DFT results

HSE06 hybrid DFT gives a magnesium-on-titanium substitution (Mg_Ti) in rock-salt titanium carbide in Fm-3m, No. 225 (site fraction 1/27) a DOS within ~0.4 eV of E_F of 0.144 states/eV per atom.